DFT results

r²SCAN with HSE06 band edges gives N vacancy in Sr2BN2F in Pnma (site 4c at 0.32 0.25 0.73) (remark: further charges may be stable) an unpaired electron number in the q = +1 state of 0.00 and an unpaired electron number in the q = 0 state of 1.
r²SCAN+rVV10 gives KIn3Se4 in I422 a bulk modulus of 27 GPa.
r²SCAN gives Mg6AuSn in P4/mmm a shear modulus μ of 26.9 GPa, a Young's modulus of 69.3 GPa, a negative ratio of transverse to axial strain of 0.29, a density of 4.68 g/cm³, a bulk modulus of elasticity of 54.7 GPa and a universal anisotropy of 0.06.
SG4 gives AgHg2GaTe4 in I-42m a lowest q = 0 optical phonon frequency ν_opt (minus sign if imaginary) of 22.41 1/cm.
r²SCAN gives LaNiRhB2C in I-4m2 a principal EFG component V_zz at the La site of 9.53 ×10²¹ V/m², a (V_xx − V_yy)/V_zz at the La site of 0.00, a magnitude of e²qQ/h at the La site of 47.5 MHz, a highest-frequency La NQR line of 10.2 MHz, a principal EFG component V_zz at the Ni site of 4.42 ×10²¹ V/m² and a (V_xx − V_yy)/V_zz at the Ni site of 0.00.
r²SCAN gives LaAu8Al4 in I4/mmm a maximum ρλ over the transport axes of 17.3 ×10⁻¹⁶ Ω m².
r²SCAN+U predicts that Ti2VO5(OH) in P2_1/c has a 300 K effective density of valence-band states N_V of 2.5e+20 cm^-3, a separation of the two highest valence bands in the VBM spin channel of 0.00 eV and an energy separation between the spin-up and spin-down valence-band maxima of 1.63 eV.
HSE06 gives Ni on Cd's site in Cd3BeS4 in I-42m (site 2a at 0 0 0) a (0/−) acceptor level above the valence band of 2.20 eV and a (0/−) acceptor level below the conduction band of 0.51 eV.
r²SCAN+rVV10 shifted to the HSE06 gap predicts that Hg2SiS4 in I-42m has a calculated onset energy in excess of the band gap E_g of 0.19 eV, a lowest photon energy with direct absorption coefficient α_dir ≥ 10 μm⁻¹ of 3.16 eV, an absorption coefficient at 589 nm from direct transitions of 0.00 per μm and an ideal solar cell efficiency for a 0.5 μm thick absorber with direct absorption only of 12.4 %.
r²SCAN + SOC predicts that ZrTi2In4 in I4/mmm has an orbital contribution to the Zr magnetic moment with spins oriented along the c axis of -0.003 μB and a m_orb(Zr) for M ∥ a of -0.002 μB.
r²SCAN predicts that Co3Pt in Pmmn has a bulk modulus of 232 GPa.
HSE06 gives the (110) surface of HgGeSb2 in I-42d (9.0 Å film) a surface ionization potential (IP) of 4.74 eV.
r²SCAN predicts that the 193Ir Mössbauer spectrum of Nb14RhIr in Cmmm has an Ir IS vs. Ir metal of 1.65 mm/s.
r²SCAN gives AcPtH2 in R-3m a N(E_F) with SOC of 0.33 per eV per atom.
r²SCAN gives ScRu5Ga4 in P4/mmm a formation energy of -0.37 eV/atom.
r²SCAN+U predicts that AgNiF4 in Cmmm has an imaginary part of the interband dielectric function at 3 eV of 1.4 and an imaginary part of the interband dielectric function at 5 eV of 1.3.